Simulation summary

* Y4In3Te8 in C2/m: r2SCAN+rVV10 energy above hull 90 meV/atom, cohesive energy 4.17 eV/atom, states at Fermi level 0.47 per eV per atom, unenhanced Sommerfeld coefficient 16.7 mJ/(mol K²), density 5.81 g/cm³, formation energy with spin-orbit coupling -1.142 eV/atom
* CoLu4Cl5 in C2/m, monoclinic: r2SCAN+rVV10 energy above hull 34 meV/atom, cohesive energy 4.76 eV/atom, states at Fermi level 0.11 per eV per atom, unenhanced Sommerfeld coefficient 2.7 mJ/(mol K²), density 6.40 g/cm³
* RbMg(SO4)2 in P-3: r2SCAN energy above hull 71 meV/atom, cohesive energy 4.42 eV/atom, states at Fermi level 0.68 per eV per atom, unenhanced Sommerfeld coefficient 19.2 mJ/(mol K²), density 2.81 g/cm³
* TaMgTeO6 in P-31c, trigonal: r2SCAN energy above hull 220 meV/atom, cohesive energy 5.34 eV/atom, states at Fermi level 0.07 per eV per atom, unenhanced Sommerfeld coefficient 1.44 mJ/(mol K²), density 6.58 g/cm³, formation energy with spin-orbit coupling -2.112 eV/atom
* MgFeRh4Al2 in P4/mmm: r2SCAN energy above hull 0.0 meV/atom, cohesive energy 5.25 eV/atom, states at Fermi level 0.16 per eV per atom, unenhanced Sommerfeld coefficient 3.04 mJ/(mol K²), density 8.38 g/cm³
* In2Au8Mn in C2/m, monoclinic: r2SCAN energy above hull 49 meV/atom, cohesive energy 3.36 eV/atom, states at Fermi level 0.29 per eV per atom, unenhanced Sommerfeld coefficient 7.5 mJ/(mol K²), density 15.51 g/cm³, formation energy with spin-orbit coupling -0.144 eV/atom
* InMg2Sc in Amm2, orthorhombic: r2SCAN energy above hull 55 meV/atom, cohesive energy 2.71 eV/atom, states at Fermi level 0.50 per eV per atom, unenhanced Sommerfeld coefficient 4.72 mJ/(mol K²), density 3.91 g/cm³
* Sm3TiSb5 in P63/mcm: r2SCAN+rVV10 (remark: 4f levels left out) energy above hull 44 meV/atom, states at Fermi level 0.35 per eV per atom, unenhanced Sommerfeld coefficient 7.38 mJ/(mol K²), density 7.92 g/cm³, formation energy with spin-orbit coupling -1.070 eV/atom
* La4NS3 in I4/mmm, tetragonal: r2SCAN energy above hull 79 meV/atom, cohesive energy 5.81 eV/atom, states at Fermi level 0.45 per eV per atom, unenhanced Sommerfeld coefficient 8.40 mJ/(mol K²), density 5.76 g/cm³
* Rh3Ag2O8 in C2/m, monoclinic: r2SCAN energy above hull 103 meV/atom, cohesive energy 4.05 eV/atom, states at Fermi level 0.56 per eV per atom, unenhanced Sommerfeld coefficient 17.2 mJ/(mol K²), density 6.67 g/cm³
* Fe2Ti3 in P4/mmm, tetragonal: r2SCAN energy above hull 26 meV/atom, cohesive energy 4.83 eV/atom, states at Fermi level 0.51 per eV per atom, unenhanced Sommerfeld coefficient 6.00 mJ/(mol K²), density 6.26 g/cm³
* Ce2BaRb3S6 in C2/m, monoclinic: r2SCAN+rVV10 energy above hull 0.0 meV/atom, cohesive energy 4.69 eV/atom, states at Fermi level 0.91 per eV per atom, unenhanced Sommerfeld coefficient 25.7 mJ/(mol K²), density 3.94 g/cm³
* GaRh3Ni3 in R-3, rhombohedral: r2SCAN energy above hull 95 meV/atom, cohesive energy 4.87 eV/atom, states at Fermi level 0.96 per eV per atom, unenhanced Sommerfeld coefficient 15.82 mJ/(mol K²), density 10.5 g/cm³
* Ga2RuNi9 in P4/mmm, tetragonal: r2SCAN energy above hull 31 meV/atom, cohesive energy 4.64 eV/atom, states at Fermi level 0.69 per eV per atom, unenhanced Sommerfeld coefficient 19.6 mJ/(mol K²), density 9.46 g/cm³
* ZrYSe3 in C2, monoclinic: r2SCAN+rVV10 energy above hull 42 meV/atom, cohesive energy 5.54 eV/atom, states at Fermi level 0.47 per eV per atom, unenhanced Sommerfeld coefficient 5.55 mJ/(mol K²), density 5.42 g/cm³
* GaIr2BaGe in P4/nmm, tetragonal: r2SCAN energy above hull 88 meV/atom, cohesive energy 5.19 eV/atom, states at Fermi level 0.35 per eV per atom, unenhanced Sommerfeld coefficient 4.15 mJ/(mol K²), density 11.1 g/cm³, formation energy with spin-orbit coupling -0.564 eV/atom